{"compound": "Mn2TiS4", "space_group": "Cm", "system": "-1.6% biaxial strain in the (001) plane", "method": "PET-OMat-S (machine-learned potential)", "strain energy [meV atom⁻¹]": 2.522, "half-trace of the in-plane stress tensor (compression negative) [GPa]": -1.637}
{"compound": "C22H14Br2N2", "space_group": "Pnc2", "method": "r2SCAN+rVV10", "V/N [Å³ per atom]": 11.0}
{"compound": "CsErS4Si", "space_group": "P212121", "method": "r2SCAN+rVV10", "electron effective mass [m₀]": 1.50}
{"compound": "HgMg4O5", "space_group": "I4/m", "method": "PBEsol", "mass density [g/cm³]": 5.967, "mean NN distance [Å]": 2.065, "length of lattice vector a [Å]": 6.971, "c lattice constant [Å]": 4.326, "average nearest-neighbor distance at the 6-coordinate Mg site [Å]": 2.164}
{"compound": "CaFe3O5(001) surface", "space_group": "Cmcm", "system": "half a plane of Fe termination above O", "method": "r2SCAN+U", "on-site magnetic moment μ of the outermost Fe atoms [Bohr magnetons]": 3.22}
{"compound": "Ba2KNb2O12RbTi2", "space_group": "Pm", "method": "r²SCAN", "remark": "without LO-TO splitting", "highest-frequency Γ mode without LO–TO splitting [cm-1]": 832}
{"compound": "PaS8Zr4", "space_group": "R-3m", "method": "r²SCAN", "magnitude of m_s(Pa) with SOC [Bohr magnetons]": 0.17, "total spin magnetic moment with spin-orbit coupling [μB per formula unit]": 0.36}
{"compound": "CuZn2", "space_group": "P4/nmm", "method": "HSE06", "lowest ω_opt(Γ) (< 0 if imaginary) [cm-1]": 77.17}